Calculated properties

BeGaHfN3 in Cc; r2SCAN meta-GGA; hydrostatic charge constant (dh) 5.6 pC/N; max. piezoelectric shear coefficient d_shear 19.8 pC/N; largest squared coupling factor of the thickness-shear mode 17.0 %